DFT results

Ca3AuGe3 in C2/m by r2SCAN meta-GGA → cell volume V 650.2 Å³, number of atoms in the cell 28
In2Al3GaAs4Sb2 in P1 by r2SCAN meta-GGA → conventional cell volume 319.4 Å³, number of atoms in the cell 12
NbW₄Mo₅ in P4/mmm by BLYP → unit-cell volume 167.6 Å³, number of formula units Z 1, volume per atom 16.76 Å³
ZnSiP2 in P-4m2 by PET-MAD-S 1.6 (machine-learned potential) → unit cell volume (4 atoms) 75.63 Å³
InB₃N₂P₂ in Pm by PET-MAD-S 1.6 (machine-learned potential) → unit-cell volume 121.9 Å³, number of formula units Z 1
TlCu2Se2 in I4/mmm by DFT-LDA → conventional cell volume (10 atoms) 193.5 Å³
RuAgZn2 in Fm-3m by PET-MAD-S 1.6 (machine-learned potential) → volume of the unit cell (Z = 4) 226.0 Å³
CsNaBiSb in P2₁2₁2₁ by r2SCAN+rVV10 → cell volume (16 atoms) 661.1 Å³, volume per atom 41.32 Å³
MgMn3SeTe3 in Amm2 by MACE-MPA-0 (machine-learned potential) (remark: not the ground state) → conventional cell volume (16 atoms) 505.5 Å³, volume per atom 31.59 Å³
Ba2Ag5Zn4 in C2/m by r2SCAN meta-GGA → volume of the unit cell 516.1 Å³, number of formula units Z 2
ZrSi₂O₆ in C2/c by MACE-MPA-0 (machine-learned potential) → unit cell volume (36 atoms) 479.7 Å³
CaVPt₂Sn in I-4m2 by PET-OMat-S (machine-learned potential) → cell volume V (Z = 2) 208.3 Å³
Cu₂AlBS₄ in Pc by r2SCAN meta-GGA → volume of the unit cell 258.9 Å³, number of atoms in the cell 16
AlGaSiO₅ in Cmc2₁ by MACE-MPA-0 (machine-learned potential) → cell volume (32 atoms) 316.1 Å³, volume per atom 9.878 Å³
AgCu₃I₄ in P-43m by r2SCAN meta-GGA → conventional cell volume (8 atoms) 233.8 Å³
Ti₄S₅ in I4/m by DFT-LDA → unit-cell volume (Z = 2) 273.2 Å³, volume per atom 15.18 Å³